Calculated properties

formula  symmetry  functional  basal spacing of the crystal [angstrom]  min. interlayer contact length [angstrom]
C40H24N2Ni2O10  P-1  r2SCAN+rVV10  7.08  2.36
CuSI  C2/m, no. 12  r2SCAN+rVV10  9.28  3.94
PtRhTe₄  P2/m, no. 10  r2SCAN+rVV10  5.30  3.45